Calculations on ScCoSi in Pnma with DFT (LDA) yield a G of 83 GPa and an elastic modulus of 213 GPa. With DFT (r2SCAN), we obtain for CaGaP in Pnma a G of 37 GPa and an elastic modulus of 92 GPa.